Computed values

Compound & Symmetry & Functional & Remark & Result \\
\hline
Zr2CrMnFe2 & No. 12 & r2SCAN+rVV10 & doubtful & volume of the conventional unit cell 183.7 Å³; number of formula units Z 2; volume per atom 15.31 Å³ \\
Ta2As3P & P1 & GAM & - & volume of the conventional unit cell 102.0 Å³; number of atoms in the cell 6 \\
perovskite LaNiO3 & No. 167 & PBEsol & doubtful & volume of the conventional unit cell (hexagonal axes) 328.2 Å³; number of atoms in the cell 30 \\
MgLaNi2As2 & No. 164 & PBEsol & - & volume of the conventional unit cell 101.3 Å³; number of atoms in the cell 6 \\
PaNi2BC2 & No. 107 & r2SCAN & - & volume of the conventional unit cell (Z = 2) 126.5 Å³ \\
CsBeAs & No. 194 & r2SCAN+rVV10 & - & volume of the conventional unit cell 155.9 Å³; number of formula units Z 2 \\
Mg7SiN6 & Ibam & r2SCAN & - & volume of the conventional unit cell 633.4 Å³; number of atoms in the cell 56 \\
LaInTe2 & R-3m & r2SCAN+rVV10 & - & volume of the conventional unit cell (hexagonal axes, 12 atoms) 438.0 Å³ \\